Computed values

At the r2SCAN+rVV10 level, LiTlHfCl6 (P-31c, no. 163) shows an electron DOS mass mde of 3.0 mₑ, an effective DOS Nc (T = 300 K) of 1.3e+20 per cm³, an energy of the next conduction band above the lowest one of 0.07 eV, a valence-band hole effective mass of 0.80 mₑ, a hole density-of-states effective mass of 0.79 mₑ and a 300 K effective density of valence-band states NV of 1.7e+19 per cm³. At the r2SCAN+U level, MnPdRuO6 (C2/c, no. 15) shows an electron DOS mass mde of 3.0 mₑ, an effective DOS Nc (T = 300 K) of 1.3e+20 per cm³, an energy difference from the first conduction band to the next with the same spin of 0.00 eV, an opposite-spin CB edge relative to the overall CB minimum of 0.87 eV, a valence-band hole effective mass of 2.1 mₑ and a hole density-of-states effective mass of 2.1 mₑ. According to r2SCAN+rVV10, CsCdP (P4/nmm, no. 129) has an electron DOS mass mde of 0.37 mₑ, an effective DOS Nc (T = 300 K) of 5.5e+18 per cm³, an energy of the next conduction band above the lowest one of 0.64 eV, a valence-band hole effective mass of 0.56 mₑ, a hole density-of-states effective mass of 1.8 mₑ and a 300 K effective density of valence-band states NV of 5.8e+19 per cm³. At the r2SCAN+rVV10 level, Tl3PaV2Te6 (C2/m, no. 12) shows an electron DOS mass mde of 4.8 mₑ, an effective DOS Nc (T = 300 K) of 2.6e+20 per cm³, an energy difference from the first conduction band to the next with the same spin of 0.10 eV, an opposite-spin CB edge relative to the overall CB minimum of 0.26 eV, a valence-band hole effective mass of 2.7 mₑ and a hole density-of-states effective mass of 4.1 mₑ. At the r²SCAN level, SrAl2S4 (I422, no. 97) shows an electron DOS mass mde of 1.6 mₑ, an effective DOS Nc (T = 300 K) of 4.9e+19 per cm³, an energy of the next conduction band above the lowest one of 0.24 eV, a valence-band hole effective mass of 1.4 mₑ, a hole density-of-states effective mass of 1.7 mₑ and a 300 K effective density of valence-band states NV of 5.5e+19 per cm³. According to r2SCAN+rVV10, TlYMgCl6 (P-31c, no. 163) has an electron DOS mass mde of 6.1 mₑ, an effective DOS Nc (T = 300 K) of 3.8e+20 per cm³, an energy of the next conduction band above the lowest one of 0.00 eV, a valence-band hole effective mass of 0.96 mₑ, a hole density-of-states effective mass of 0.93 mₑ and a 300 K effective density of valence-band states NV of 2.3e+19 per cm³. At the r2SCAN+rVV10 level, C16H12BrN (C2, no. 5) shows an electron DOS mass mde of 5.1 mₑ, an effective DOS Nc (T = 300 K) of 2.8e+20 per cm³, an energy of the next conduction band above the lowest one of 0.04 eV, a valence-band hole effective mass of 12 mₑ, a hole density-of-states effective mass of 8.5 mₑ and a 300 K effective density of valence-band states NV of 6.2e+20 per cm³. At the r2SCAN+rVV10 level, GeCl2 (C2/c, no. 15) shows an electron DOS mass mde of 0.66 mₑ, an effective DOS Nc (T = 300 K) of 1.4e+19 per cm³, an energy of the next conduction band above the lowest one of 0.77 eV, a valence-band hole effective mass of 0.93 mₑ, a hole density-of-states effective mass of 1.2 mₑ and a 300 K effective density of valence-band states NV of 3.1e+19 per cm³. According to r2SCAN+rVV10, Ba2OS (Cmc21) has an electron DOS mass mde of 0.55 mₑ, an effective DOS Nc (T = 300 K) of 1e+19 per cm³, an energy of the next conduction band above the lowest one of 1.10 eV, a valence-band hole effective mass of 4.1 mₑ, a hole density-of-states effective mass of 6.5 mₑ and a 300 K effective density of valence-band states NV of 4.1e+20 per cm³. According to r2SCAN+U, Ac2MgVO6 (R-3, no. 148) has an electron DOS mass mde of 13 mₑ, an effective DOS Nc (T = 300 K) of 1.2e+21 per cm³, an energy difference from the first conduction band to the next with the same spin of 0.00 eV, an opposite-spin CB edge relative to the overall CB minimum of 0.66 eV, a valence-band hole effective mass of 17 mₑ and a hole density-of-states effective mass of 19 mₑ. At the r2SCAN+rVV10 level, GdSbBr6 (C2) shows an electron DOS mass mde of 31 mₑ, an effective DOS Nc (T = 300 K) of 4.4e+21 per cm³, an energy difference from the first conduction band to the next with the same spin of 0.00 eV, an opposite-spin CB edge relative to the overall CB minimum of 0.54 eV, a valence-band hole effective mass of 2.0 mₑ and a hole effective mass parallel to the layers of 2.1 mₑ. According to r²SCAN, NaTi2SbO6 (P4mm, no. 99) has an electron DOS mass mde of 3.8 mₑ, an effective DOS Nc (T = 300 K) of 1.9e+20 per cm³, an energy of the next conduction band above the lowest one of 0.57 eV, a valence-band hole effective mass of 0.65 mₑ, a hole density-of-states effective mass of 0.67 mₑ and a 300 K effective density of valence-band states NV of 1.4e+19 per cm³. According to r²SCAN, Ag2PdF7 (C2/c, no. 15) has an electron DOS mass mde of 7.3 mₑ, an effective DOS Nc (T = 300 K) of 5e+20 per cm³, an energy difference from the first conduction band to the next with the same spin of 0.00 eV, an opposite-spin CB edge relative to the overall CB minimum of 0.85 eV, a valence-band hole effective mass of 7.7 mₑ and a hole density-of-states effective mass of 5.9 mₑ. At the r2SCAN+rVV10 level, C16H14CoN8 (P21/c, no. 14) shows an electron DOS mass mde of 2.6 mₑ, an effective DOS Nc (T = 300 K) of 1.1e+20 per cm³, an energy difference from the first conduction band to the next with the same spin of 0.00 eV, an opposite-spin CB edge relative to the overall CB minimum of 1.35 eV, a valence-band hole effective mass of 3.2 mₑ and a hole density-of-states effective mass of 5.5 mₑ. According to r2SCAN+U, CrVF5 (C2/c, no. 15) has an electron DOS mass mde of 35 mₑ, an effective DOS Nc (T = 300 K) of 5.1e+21 per cm³, an energy difference from the first conduction band to the next with the same spin of 0.00 eV, a valence-band hole effective mass of 7.0 mₑ, a hole density-of-states effective mass of 9.7 mₑ and a 300 K effective density of valence-band states NV of 7.6e+20 per cm³. At the r2SCAN+U level, Sr2YCu2NiO7 (Ima2) shows an electron DOS mass mde of 1.9 mₑ, an effective DOS Nc (T = 300 K) of 6.3e+19 per cm³, an energy difference from the first conduction band to the next with the same spin of 0.00 eV, a valence-band hole effective mass of 0.66 mₑ, a hole density-of-states effective mass of 2.1 mₑ and a 300 K effective density of valence-band states NV of 7.8e+19 per cm³. At the r²SCAN level, Rb2Pd3S4 (Fddd, no. 70) shows an electron DOS mass mde of 4.3 mₑ, an effective DOS Nc (T = 300 K) of 2.2e+20 per cm³, an energy of the next conduction band above the lowest one of 0.10 eV, a valence-band hole effective mass of 8.1 mₑ, a hole density-of-states effective mass of 8.7 mₑ and a 300 K effective density of valence-band states NV of 6.5e+20 per cm³. According to r²SCAN, BeInF3 (Pnma, no. 62) has an electron DOS mass mde of 1.3 mₑ, an effective DOS Nc (T = 300 K) of 3.9e+19 per cm³, an energy of the next conduction band above the lowest one of 0.00 eV, a valence-band hole effective mass of 1.2 mₑ, a hole density-of-states effective mass of 1.5 mₑ and a 300 K effective density of valence-band states NV of 4.5e+19 per cm³. According to r2SCAN+rVV10, Rb3Li2PbCl9 (P-3m1) has an electron DOS mass mde of 0.51 mₑ, an effective DOS Nc (T = 300 K) of 9.2e+18 per cm³, an energy of the next conduction band above the lowest one of 4.97 eV, a valence-band hole effective mass of 2.9 mₑ, a hole density-of-states effective mass of 4.4 mₑ and a 300 K effective density of valence-band states NV of 2.3e+20 per cm³. According to r2SCAN+rVV10, S (C2221, no. 20) has an electron DOS mass mde of 1.4 mₑ, an effective DOS Nc (T = 300 K) of 4.2e+19 per cm³, an energy of the next conduction band above the lowest one of 0.19 eV, a valence-band hole effective mass of 0.98 mₑ, a hole density-of-states effective mass of 1.7 mₑ and a 300 K effective density of valence-band states NV of 5.4e+19 per cm³. At the r2SCAN+U+rVV10 level, TlGeVBr6 (P312, no. 149) shows an electron DOS mass mde of 3.2 mₑ, an effective DOS Nc (T = 300 K) of 1.5e+20 per cm³, an energy difference from the first conduction band to the next with the same spin of 1.36 eV, an opposite-spin CB edge relative to the overall CB minimum of 1.60 eV, a valence-band hole effective mass of 2.4 mₑ and a hole density-of-states effective mass of 2.5 mₑ. According to r²SCAN, KBiTe2O8 (C2/c, no. 15) has an electron DOS mass mde of 1.4 mₑ, an effective DOS Nc (T = 300 K) of 4.2e+19 per cm³, an energy of the next conduction band above the lowest one of 0.74 eV, a valence-band hole effective mass of 1.7 mₑ, a hole density-of-states effective mass of 1.7 mₑ and a 300 K effective density of valence-band states NV of 5.4e+19 per cm³. At the r²SCAN level, SrZnPF (P4/nmm, no. 129) shows an electron DOS mass mde of 0.40 mₑ, an effective DOS Nc (T = 300 K) of 6.5e+18 per cm³, an energy of the next conduction band above the lowest one of 0.77 eV, a valence-band hole effective mass of 0.56 mₑ, a hole density-of-states effective mass of 3.4 mₑ and a 300 K effective density of valence-band states NV of 1.6e+20 per cm³. At the r2SCAN+rVV10 level, ordered RbNaTe0.5Se0.5 (P4mm, no. 99) shows an electron DOS mass mde of 0.26 mₑ, an effective DOS Nc (T = 300 K) of 3.3e+18 per cm³, an energy of the next conduction band above the lowest one of 1.11 eV, a valence-band hole effective mass of 1.6 mₑ, a hole density-of-states effective mass of 4.1 mₑ and a 300 K effective density of valence-band states NV of 2.1e+20 per cm³. At the r2SCAN+rVV10 level, C6H6O5S (P21/c, no. 14) shows an electron DOS mass mde of 7.3 mₑ, an effective DOS Nc (T = 300 K) of 4.9e+20 per cm³, an energy of the next conduction band above the lowest one of 0.00 eV, a valence-band hole effective mass of 5.8 mₑ, a hole density-of-states effective mass of 5.3 mₑ and a 300 K effective density of valence-band states NV of 3e+20 per cm³. According to r²SCAN, K3La(BO3)2 (Pnnm, no. 58) has an electron DOS mass mde of 0.58 mₑ, an effective DOS Nc (T = 300 K) of 1.1e+19 per cm³, an energy of the next conduction band above the lowest one of 1.00 eV, a valence-band hole effective mass of 2.4 mₑ, a hole density-of-states effective mass of 2.9 mₑ and a 300 K effective density of valence-band states NV of 1.2e+20 per cm³. At the r²SCAN level, KIn(SO4)2 (C2/m, no. 12) shows an electron DOS mass mde of 0.81 mₑ, an effective DOS Nc (T = 300 K) of 1.8e+19 per cm³, an energy of the next conduction band above the lowest one of 2.67 eV, a valence-band hole effective mass of 3.9 mₑ, a hole density-of-states effective mass of 4.4 mₑ and a 300 K effective density of valence-band states NV of 2.3e+20 per cm³. According to r2SCAN+rVV10, La2(C3H2O6)3·6H2O (R32, no. 155) has an electron DOS mass mde of 15 mₑ, an effective DOS Nc (T = 300 K) of 1.5e+21 per cm³, an energy of the next conduction band above the lowest one of 0.00 eV, a valence-band hole effective mass of 4.2 mₑ, a hole density-of-states effective mass of 6.1 mₑ and a 300 K effective density of valence-band states NV of 3.8e+20 per cm³. According to r2SCAN+rVV10, ordered Rb0.5Na0.5CuI2 (I222, no. 23) has an electron DOS mass mde of 0.99 mₑ, an effective DOS Nc (T = 300 K) of 2.5e+19 per cm³, an energy of the next conduction band above the lowest one of 0.78 eV, a valence-band hole effective mass of 1.7 mₑ, a hole density-of-states effective mass of 1.6 mₑ and a 300 K effective density of valence-band states NV of 5e+19 per cm³. At the r2SCAN+rVV10 level, FrAgPaS3 (Cmcm, no. 63) shows an electron DOS mass mde of 11 mₑ, an effective DOS Nc (T = 300 K) of 8.7e+20 per cm³, an energy difference from the first conduction band to the next with the same spin of 0.00 eV, a hole density-of-states effective mass of 24 mₑ, a 300 K effective density of valence-band states NV of 3e+21 per cm³ and a valence-band separation Ev1 − Ev2 within the VBM spin channel of 0.00 eV. According to r2SCAN+rVV10, KSrPS4 (Pnma, no. 62) has an electron DOS mass mde of 2.5 mₑ, an effective DOS Nc (T = 300 K) of 9.9e+19 per cm³, an energy of the next conduction band above the lowest one of 0.00 eV, a valence-band hole effective mass of 1.3 mₑ, a hole density-of-states effective mass of 3.0 mₑ and a 300 K effective density of valence-band states NV of 1.3e+20 per cm³. At the r2SCAN+rVV10 level, Sr3GaP3 (Pnma, no. 62) shows an electron DOS mass mde of 0.66 mₑ, an effective DOS Nc (T = 300 K) of 1.3e+19 per cm³, an energy of the next conduction band above the lowest one of 0.02 eV, a valence-band hole effective mass of 0.58 mₑ, a hole density-of-states effective mass of 0.85 mₑ and a 300 K effective density of valence-band states NV of 2e+19 per cm³.